Simulation summary

At the r2SCAN with HSE06 band edges level, a La vacancy defect (VLa) in LaBiCu2O2Se2 [P4mm] (at the defect's most favorable μ limit) shows a charge-state 0 formation energy (E_F at the VB maximum) of 2.58 eV, a charge-state -1 formation energy (E_F at the VB maximum) of 2.59 eV, a charge-state -2 formation energy (E_F at the VB maximum) of 2.63 eV and a charge-state -3 formation energy (E_F at the VB maximum) of 2.72 eV.